| Crystal | Symmetry | Case | Functional | Result |
|---|---|---|---|---|
| AlIn2N3 | Cmc21 | p-type carriers | HSE06 + SOC | Seebeck coefficient S at T = 300 K and doping concentration 1e+18 cm⁻³ 624 μV K⁻¹; Seebeck coefficient S at T = 300 K and doping concentration 1e+19 cm⁻³ 428 μV K⁻¹; Seebeck coefficient S at T = 300 K and doping concentration 1e+20 cm⁻³ 241 μV K⁻¹; Seebeck coefficient S at T = 300 K and doping concentration 1e+21 cm⁻³ 101 μV K⁻¹ |
| Ag5GdRa2S6 | C2/m | - | r2SCAN | hole mass along the b-axis 0.51 mₑ; hole effective mass at 19° from the c axis 1.6 mₑ; hole effective mass at 19° from the normal to the bc plane 2.4 mₑ |
| InGaBSb3 | Imm2 | - | PBEsol | E_f 0.24 eV per atom |
| PtPbBr6 | C2/c | - | r2SCAN + SOC | valence-band spin-splitting energy 0.00 meV; linear spin-splitting coefficient for holes 0.00 eV Å; conduction band spin-splitting energy 0.00 meV; conduction-band spin-splitting coefficient α 0.00 eV Å |
| ZrPd5Ga | P4/mmm | - | LDA | density of electronic states g(E) within roughly 0.2 eV on either side of the Fermi level 0.179 states/eV per atom |
| wurtzite AlN | - | B on the Al site adjacent to Be on the Al site | HSE06 | pair binding energy (B_Al (q = 0) + Be_Al (q = 0) -> (B_Al-Be_Al) (q = 0), > 0 is attractive) 0.49 eV; pair binding energy (B_Al (q = 0) + Be_Al (q = -1) -> (B_Al-Be_Al) (q = -1), > 0 is attractive) -0.01 eV |
| Pb3Te2I2 | C2/m | - | r2SCAN+rVV10 | hull distance 27 meV atom⁻¹; atomization energy per atom 3.03 eV per atom; volumetric mass density 6.94 g/cm3; E_form (SOC) -0.479 eV per atom |
| Rb2Ga2O7H6 | Aea2 | - | r2SCAN | occupation n_4p per Rb atom 6.0; VBM-referenced center of mass of the occupied Rb 4p partial DOS -8.23 eV; occupation n_4s per Ga atom 0.5; VBM-referenced center of mass of the occupied Ga 4s partial DOS -5.29 eV; occupation n_4p per Ga atom 0.8; VBM-referenced center of mass of the occupied Ga 4p partial DOS -2.96 eV |
| Co2Ru3Mo | P-6m2 | - | r2SCAN+rVV10 | density of electronic states g(E) within roughly 0.2 eV on either side of the Fermi level 1.008 states/eV per atom; spin polarization near the Fermi level 0.16 %; largest on-site spin moment 1.732 μ_B |
| OsCrO4 | P21212 | - | r2SCAN | calculated minimum direct band gap 0.73 eV |
| FeK3O4 | Pnma | - | r2SCAN+U | magnetic ordering (Curie) temperature 5.4 K; mean-field estimate of the ordering temperature 9.0 K; TCW 9.0 K; magnon bandwidth 4.0 meV; quadratic spin-wave dispersion coefficient 4.3 meV Å²; exchange stiffness constant 0.04 pJ/m |
| L12 InPt3 | - | ε_biax = +1.6% in the (111) plane | HISS | minimum optical phonon frequency ω_min at the Γ point (imaginary modes negative) 101.6 cm⁻¹ |
| ScHfPd2 | Fm-3m | - | r2SCAN | perceptual lightness L* 74; a* value 1; CIELAB b* (+ yellow, − blue) 35; chroma in the CIE L*a*b* colour space 35 |
| Ru4ThSb12 | Im-3 | - | r2SCAN | occupation n_6d per Th atom 2.5; VBM-referenced center of mass of the occupied Th 6d partial DOS -3.39 eV; occupation n_5f per Th atom 0.7; VBM-referenced center of mass of the occupied Th 5f partial DOS -1.45 eV; occupation n_4d per Ru atom 7.6; VBM-referenced center of mass of the occupied Ru 4d partial DOS -2.35 eV |
| cubic SrZrO3(110) on top of B2O3(01-11) | - | - | r2SCAN+rVV10 with HSE06 band edges | valence band offset of SrZrO3 with respect to B2O3 0.69 eV; conduction band offset of SrZrO3 with respect to B2O3 -2.98 eV |
| AgRu2Ti3 | P4/mmm | - | r2SCAN | Ti 3d partial density of states at the Fermi level per eV per Ti atom 0.94; Ru 4d partial density of states at the Fermi level per eV per Ru atom 0.23; Ag 4d partial density of states at the Fermi level per eV per Ag atom 0.11 |
| La4Te3S4 | C2/m | p-type carriers | HSE06 + SOC | Seebeck coefficient S at T = 600 K and doping concentration 1e+18 cm⁻³ 687 μV K⁻¹; Seebeck coefficient S at T = 600 K and doping concentration 1e+19 cm⁻³ 488 μV K⁻¹; Seebeck coefficient S at T = 600 K and doping concentration 1e+20 cm⁻³ 290 μV K⁻¹; Seebeck coefficient S at T = 600 K and doping concentration 1e+21 cm⁻³ 96 μV K⁻¹ |
| RbBr2F | P4/mmm | - | r2SCAN+rVV10 shifted to the HSE06 gap | RI at 589 nm (polarization ⊥ c) 1.56; refractive index nc at 589 nm 2.54 |
| AlNiH6 | R-3 | - | HSE06 | E_f 0.13 eV per atom |
| cubic NiO | - | - | r2SCAN+U | magnetisation μ0M 0.00 T; energy change from FM to the most stable non-FM ordering -110 meV per magnetic atom |
| SnTe3 | P4/mmm | - | SCAN | volume 31.6 A^3/atom |
| Ti3S2Te4 | P3m1 | under 2 GPa pressure | HSE06 | calculated Eg 0.00 eV |
| AlGa2N2P | P3m1 | - | LDA+SOC | density of electronic states g(E) within roughly 0.2 eV on either side of the Fermi level 0.082 states/eV per atom |
| ReHgCl6 | P-31c | - | r2SCAN+rVV10 | bulk elastic modulus 14 GPa |